Simulation summary

We ran r2SCAN shifted to the HSE06 gap on monoclinic In2O6W [P2/c] and found that its energy at which direct absorption first reaches 1 per micrometre is 4.22 eV, its theoretical onset energy in excess of the band gap Eg is 0.33 eV, its energy at which direct absorption first reaches 10 per micrometre is 4.72 eV, its α_dir(589 nm) is 0.00 per μm and its theoretical maximum power conversion efficiency of a 0.5 μm thick solar cell from direct absorption is 0.0 %.